Simulation summary

[r²SCAN] WFeRu6 (P4/mmm) (remark: not the ground state): cell volume V (8 atoms) = 109.5 Å³